| Crystal | Functional | Result |
|---|---|---|
| tetragonal RbN$_3$(001)/cubic InAs(100) junction | r2SCAN+rVV10 | shortest interatomic distance across the interface 2.31 Å; potential step due to the interface dipole -0.62 eV |
| fcc Rh(111)/hexagonal WS$_2$(0001) junction | r2SCAN+rVV10 | shortest interatomic distance across the interface 2.34 Å; potential step due to the interface dipole 0.47 eV |
| Fm-3m ScAs(100) on Fm-3m HgF2(110), fit 2 | r2SCAN+rVV10 | shortest interatomic distance across the interface 2.01 Å; potential step due to the interface dipole -1.24 eV |
| orthorhombic CrB(010)/monoclinic BiS$_2$(10$\bar{1}$) junction | r2SCAN+rVV10 | shortest interatomic distance across the interface 2.03 Å; potential step due to the interface dipole -0.77 eV |
| hexagonal La(0001)/monoclinic YTaO$_4$(001) junction | r2SCAN+rVV10 | shortest interatomic distance across the interface 2.32 Å; potential step due to the interface dipole -0.25 eV |
| SiO$_2$(100) [I$\bar{4}$2d]/rhombohedral BaTiF$_6$(01$\bar{1}$2) junction | r2SCAN+rVV10 | shortest interatomic distance across the interface 1.64 Å |
| tetragonal MnIr(112)/monoclinic InTaO$_4$(110) junction | r2SCAN+rVV10 | shortest interatomic distance across the interface 1.94 Å; potential step due to the interface dipole -0.06 eV |
| α-Pt$_2$Si(101)/hexagonal MnTe(0001) junction | r2SCAN+rVV10 | shortest interatomic distance across the interface 2.73 Å; potential step due to the interface dipole -0.17 eV |
| trigonal SiO$_2$(10$\bar{1}$0)/tetragonal MgF$_2$(110) junction | r2SCAN+rVV10 | shortest interatomic distance across the interface 1.61 Å |
| Pnma Co2Si(101) on F-43m ZnS(110) | r2SCAN+rVV10 | shortest interatomic distance across the interface 2.10 Å; potential step due to the interface dipole 0.332 eV |
| CrB-type NiB(111)/orthorhombic AlGaN$_2$(110) [wurtzite (10-10)] junction, fit 2 | r2SCAN+rVV10 | shortest interatomic distance across the interface 1.46 Å; potential step due to the interface dipole 0.950 eV |
| tetragonal Nb$_4$O$_5$(201)/hexagonal WSe$_2$(0001) junction | r2SCAN+rVV10 | shortest interatomic distance across the interface 2.69 Å |
| B2 TiTc(100)/cubic SrS(100) junction | r2SCAN+rVV10 | shortest interatomic distance across the interface 2.66 Å; potential step due to the interface dipole 2.12 eV |
| hexagonal Nb$_3$Se$_4$(10$\bar{1}$0)/orthorhombic antiperovskite Sr$_3$SiO(100) junction | r2SCAN+rVV10 | shortest interatomic distance across the interface 2.69 Å; potential step due to the interface dipole 1.56 eV |
| hexagonal Ti$_2$AlC(0001)/cubic HfO$_2$(111) junction | r2SCAN+rVV10 | shortest interatomic distance across the interface 2.08 Å; potential step due to the interface dipole 1.25 eV |
| body-centered tetragonal In(001)/hexagonal CrSi$_2$(10$\bar{1}$0) junction | r2SCAN+rVV10 | shortest interatomic distance across the interface 2.69 Å |